DFT results

Within r²SCAN+U shifted to the HSE06 gap, trigonal RhMnAgCl6 (P-31c) is found to have a direct absorption edge (α = 1 μm⁻¹) of 2.90 eV, a calculated offset of the absorption onset above the band gap of 0.11 eV, a direct absorption edge (α = 10 μm⁻¹) of 2.97 eV, a coefficient of direct absorption for 589 nm light of 0.00 per μm and a limiting efficiency of a 0.5-micrometre-thick solar cell based on the direct absorption spectrum of 5.8 %. triclinic C12H12Cl3N2Sb (P-1) was studied in r²SCAN+rVV10 shifted to the HSE06 gap, where its direct absorption edge (α = 1 μm⁻¹) equals 3.93 eV, its calculated offset of the absorption onset above the band gap equals 0.25 eV, its direct absorption edge (α = 10 μm⁻¹) equals 4.87 eV, its coefficient of direct absorption for 589 nm light equals 0.00 per μm and its limiting efficiency of a 0.5-micrometre-thick solar cell based on the direct absorption spectrum equals 0.3 %.